[DFT (r2SCAN)] Fe2CoRuSb8 in P2/m: net magnetic moment μ = 0.0 μB per atom
[r2SCAN+U] RbFeBP2O8(OH) in P2_1/c: formation energy per atom = -2.3 eV atom⁻¹
[r2SCAN+D4] As4Te3S3 in Cm (remark: doubtful): electron effective mass = 0.27 m_0
[r2SCAN+rVV10] C11H15N5O6 in P2_1: occupation n_2p per C atom = 2.5, occupied C 2p band centre relative to the VBM = -5.86 eV, occupation n_1s per H atom = 0.6, occupied H 1s band centre relative to the VBM = -6.49 eV, occupation n_2p per O atom = 4.6, occupied O 2p band centre relative to the VBM = -4.31 eV
[DFT (r2SCAN)] Ca2NiRhSn4 in Amm2 (remark: metallic, and in good metals electrons carry most of the heat): K/μ = 1.90, speed of longitudinal sound waves = 4.17 km/s, transverse wave speed cT = 2.32 km/s, Debye sound velocity vD = 2.58 km/s, Debye temperature = 275 K, κ_min = 0.63 W/(m K)
[r2SCAN+U] NaSr3MoO6 in C2/c: magnitude of the Mo quadrupole coupling constant = 5.25 MHz, highest Mo NQR frequency = 1.54 MHz
[hybrid DFT (HSE06)] KLuIn2Br6 in R3: calculated energy band gap = 4.3 eV
[r2SCAN+D4] LiAgO2 in C2/c: harmonic mean of the directional hole effective masses = 1.620 m_0